Calculated properties

triclinic ordered Ge0.1875Si0.8125 in P1, mobile electrons
functional: HSE06+SOC
Seebeck coefficient at 600 K (doping 1e+18 per cm³): -592 μV/K
Seebeck coefficient at 600 K (doping 1e+19 per cm³): -395 μV/K
Seebeck coefficient at 600 K (doping 1e+20 per cm³): -207 μV/K
Seebeck coefficient at 600 K (doping 1e+21 per cm³): -74 μV/K

Zn2CoTa2O8 in C2/c
functional: r²SCAN+U
hole mass (at 4° from c): 4.1 m_e
hole mass (along b): 4.8 m_e
hole mass (at 4° from the normal to the bc plane): 32 m_e

CrHfSe4 in C2/m
functional: r²SCAN+rVV10
volume: 23.2 Å³/atom

tetragonal BiPt6Mg in P4/mmm
functional: r²SCAN
remark: metallic, and in good metals electrons carry most of the heat
bulk over shear modulus: 3.28
longitudinal sound speed: 3.93 km/s
transverse sound speed: 1.83 km/s
mean sound speed: 2.06 km/s
Debye temperature: 242 K
minimum lattice thermal conductivity: 0.66 W/(m K)

kappa-phase Mo4Zr9B (10-10) surface
functional: r²SCAN
remark: on the first side of (10−10), next to Zr
barrier to splitting adsorbed NH3 in r2SCAN: 0.49 eV
transition-state energy for splitting NH3 in r2SCAN: -0.618 eV

CuMgCoO4 in Imma, at 300 K
functional: r²SCAN+U
lattice thermal conductivity (a): 42 W/(m K)
lattice thermal conductivity (b): 40 W/(m K)
lattice thermal conductivity (c): 40 W/(m K)

trigonal CaSr2O3 in P-3m1, La dopant on a Ca site (LaCa)
functional: r²SCAN with HSE06 band edges
remark: further charges may be stable
transition level above valence band (+1/0): 4.84 eV
transition level below conduction band (+1/0): 0.03 eV

cubic AlAgYLa in F-43m
functional: r²SCAN
electrons per atom (filled shells, Ag 4d): 9.7
band centre from the Fermi level (filled shells, Ag 4d): -5.03 eV
electrons per atom (filled shells, Al 3p): 2.4
band centre from the Fermi level (filled shells, Al 3p): -1.42 eV

tetragonal SnRu3Hf2 in P4/mmm
functional: r²SCAN
mean interband ε2 from 800 to 2500 nm: 22

orthorhombic ZnCu3Ba2 in Fmmm
functional: r²SCAN
resistivity times mean free path along worst axis: 21.2 ×10⁻¹⁶ Ω m²

orthorhombic Zn2Ir2MgY in Imm2
functional: r²SCAN
net moment: 0.00 μB/atom

Os3Ta on amorphous Al2O3
functional: r²SCAN with HSE06 band edges
remark: a learned potential made the glass; doubtful
hole barrier: 3.89 eV